triclinic F6InLi2V (P1); r2SCAN+U; electron effective mass 37.00 m_e
Li3MnCr2Se6 (C2/m); r2SCAN + spin-orbit coupling; magnetic anisotropy constant 0.37 MJ/m³; magnetic anisotropy energy 0.17 meV per magnetic atom; magnetic anisotropy field 1.8 T; magnetic hardness parameter 1.31; bound on the energy product 54 kJ/m³; spin magnetisation 0.52 T